DFT results

DFT (r2SCAN) run on chalcopyrite AgAlSe₂, for T = 300 K finished: frequency at 50% cumulative lattice thermal conductivity = 31 cm-1, frequency at 90% cumulative lattice thermal conductivity = 143 cm-1
DFT (r2SCAN) run on MgO₃Zr [R-3], for T = 300 K finished: frequency at 50% cumulative lattice thermal conductivity = 73 cm-1, frequency at 90% cumulative lattice thermal conductivity = 242 cm-1
DFT (r2SCAN) run on Ba₆HfO₈ [Fm-3m], for T = 300 K finished: frequency at 50% cumulative lattice thermal conductivity = 52 cm-1, frequency at 90% cumulative lattice thermal conductivity = 258 cm-1
DFT (r2SCAN) run on InO₃Sc [R-3], for T = 600 K finished: frequency at 50% cumulative lattice thermal conductivity = 67 cm-1, frequency at 90% cumulative lattice thermal conductivity = 197 cm-1